Simulation summary

When rhombohedral ZrLuCN (R3m, no. 160) is calculated with DFT-r2SCAN, the G-modulus is 155 GPa and the E is 368 GPa.
When orthorhombic AlB4N5 (Imm2, no. 44) (at 3 GPa) is calculated with DFT-PBEsol (remark: without LO-TO splitting), the highest phonon wavenumber at q = 0 (without LO–TO splitting) is 1150 cm-1.
We ran DFT-HSE06 on electrons in SmOCl (P4/nmm) and found that its (S²σ/τ)_max at room temperature is 6.1 ×10¹⁰ W/(m K² s), its (S²σ/τ)_max at T = 600 K is 34 ×10¹⁰ W/(m K² s) and its (S²σ/τ)_max at T = 900 K is 59 ×10¹⁰ W/(m K² s).
When monoclinic CuPdCa3 (P2_1/m, no. 11) is calculated with r2SCAN+rVV10, the enthalpy of formation is -0.33 eV per atom.
When cubic AlMn3 (Fm-3m, no. 225) is calculated with DFT-r2SCAN, the plasma frequency is 4.40 eV, the rms Fermi velocity ⟨v_F²⟩^(1/2) is 3.94 ×10⁵ m/s, the λ × ρ_0 is 10.6 ×10⁻¹⁶ Ω m² and the transport spin polarization is 13 %.
When triclinic C2H8N4O6Zn (P-1, no. 2) is calculated with r2SCAN+rVV10 shifted to the HSE06 gap, the photon energy hν at the 1 per micron onset of direct absorption is 5.93 eV, the calculated absorption onset energy minus bandgap is 0.06 eV, the photon energy hν at the 10 per micron onset of direct absorption is 6.53 eV, the direct absorption coefficient at 589 nm is 0.00 per μm and the theoretical maximum power conversion efficiency of a 0.5 μm thick solar cell from direct absorption is 0.0 %.
When tetragonal MgSc2Y (P4/mmm, no. 123) is calculated with DFT-r2SCAN, the EFG tensor eigenvalue V_zz for Mg is -0.28 ×10²¹ V/m², the η_Q(Mg) is 0.00, the magnitude of the Mg quadrupole coupling constant is 1.37 MHz and the highest ν_NQR(Mg) is 0.411 MHz.
We ran BLYP on rhombohedral InKCs2Cl6 (R-3, no. 148) and found that its relative permittivity ε_r (electronic contribution, averaged over directions) is 2.580, its n_avg (long-wavelength limit, mean over directions) is 1.606 and its birefringence n_∥ − n_⊥ relative to the optic axis is 0.003.
We ran DFT-r2SCAN on monoclinic Np2BaF8 (C2/m, no. 12) and found that its E_above_hull is 31 meV/atom, its cohesive energy is 5.79 eV per atom, its mass density is 7.35 g/cm3 and its formation energy with SOC is -4.128 eV per atom.
We ran r2SCAN+rVV10 on monoclinic W2NbO8 (P2_1/m, no. 11) and found that its enthalpy of formation is -2.41 eV per atom.
We ran r2SCAN+rVV10 on 3R-NbSe2 (R3m) and found that its d(log moment)/d(log volume) is 0.80 and its bulk modulus is 35.1 GPa. Experimentally, NbSe2 (P63/mmc) has a bulk modulus of 41 GPa.
We ran r2SCAN and r2SCAN+rVV10 on tetragonal Ga2TeSe2 (I4_1md, no. 109) (remark: signs depend on the cell's orientation) and found that its electro-optic coefficient r33 is -1.78 pm/V, its electro-optic coefficient r13 is 0.32 pm/V and its electro-optic coefficient r51 is -0.01 pm/V.
When the CeO2(110) (Fm-3m)/AlP(110) (F-43m) interface is calculated with r2SCAN+rVV10, the work of separation is 2.03 J m⁻², the shortest film–substrate distance is 1.78 Å and the potential step due to the interface dipole is -2.55 eV.
We ran PBEsol on HSE06 bands + spin-orbit coupling on electrons in CdZn3Te4 (P-43m) and found that its ħω_max is 25 meV.
When monoclinic TiF3 (C2/c, no. 15) is calculated with r2SCAN+U, the EFG tensor eigenvalue V_zz for Ti is 7.28 ×10²¹ V/m², the η_Q(Ti) is 0.39, the magnitude of the Ti quadrupole coupling constant is 43.5 MHz and the highest ν_NQR(Ti) is 9.17 MHz.
We ran DFT-r2SCAN on tetragonal Pd2RhSrB (P4/mmm, no. 123) and found that its unscreened free-carrier plasma energy ħω_p is 3.09 eV, its minimum unscreened plasma energy over polarizations is 2.87 eV, its lowest plasmon frequency is 13.18 eV, its interband transition threshold is 0.53 eV, its negative of the ratio of the real to the imaginary part of the permittivity at 633 nm is 0.08 and its absorptance averaged over the solar spectrum in the opaque limit is 45 %.
When orthorhombic AlLi3P2 (Ibam, no. 72) is calculated with DFT-PBEsol (remark: without LO-TO splitting), the highest phonon wavenumber at q = 0 (without LO–TO splitting) is 515 cm-1.
We ran r2SCAN+rVV10 on tetragonal BaSe3 (P-42_1m, no. 113) (temp. 300 K) and found that its phonon frequency below which 50% of the heat is carried is 37 cm-1 and its phonon frequency below which 90% of the heat is carried is 84 cm-1.
We ran DFT-HSE06 on tetragonal Gd2PbS4 (I-42d, no. 122) and found that its largest site-resolved magnetic moment is 7.00 μ_B, its μ_0M is 0.00 T and its FM stabilisation energy against the most favourable competing order is -1 meV per magnetic atom.
We ran DFT-r2SCAN on the orthorhombic Mn5Ti6Si (011) surface (Pmmn, no. 59) (Si-terminated, with 2 Ti beneath) and found that its m_loc of the uppermost Ti sites is 0.98 μ_B.
When hexagonal BiSF (P6_3mc, no. 186) is calculated with r2SCAN shifted to the HSE06 gap + spin-orbit coupling, the n(E ⊥ c) at 589 nm is 3.15 and the real part of the refractive index for E ∥ c at 589 nm is 3.44.
When Cd4BeIn2Te8 (I-4m2) is calculated with r2SCAN+rVV10, the enthalpy of formation is -0.46 eV per atom.
We ran DFT-r2SCAN on tetragonal Ni12MnSi3 (P4/mmm, no. 123) and found that its G-modulus is 111 GPa, its E is 286 GPa, its Poisson ratio (ν) is 0.29, its mass density is 8.25 g/cm3, its bulk modulus is 223 GPa and its universal anisotropy index (5G_V/G_R + K_V/K_R − 6) is 0.50.
When rhombohedral AlNiPSe (R3m, no. 160) is calculated with PET-OMat-S (machine-learned potential), the c44 is 13.73 GPa, the Voigt-Reuss-Hill Poisson ratio ν_VRH is 0.378, the longitudinal acoustic velocity (polycrystalline average) is 5.152 km s⁻¹, the polycrystalline transverse sound velocity is 2.280 km s⁻¹ and the Debye temperature (elastic) is 283.0 K.